Computed values

RPBE predicts that FeCoAu2 [No. 123] (compare: mixture) has a V0 (RPBE) of 15.38 Å3/atom, an E_form (GGA-RPBE) of 0.171 eV per atom and a maximum local magnetic moment (RPBE) of 3.14 μB.